Computed values

With DFT (r2SCAN), we obtain for the (103) surface of Sc3GaS [Pnma] a work function of 3.4 eV.